DFT results

Formula	Space group	Theory	Remark	Unit-cell volume [Å³]	Number of atoms in the cell
Ir-Co compound IrCo5	P-62m, No. 189	HSE	doubtful: it relaxed to a cell whose proportions differ from the given one's by over 8%	72.58	6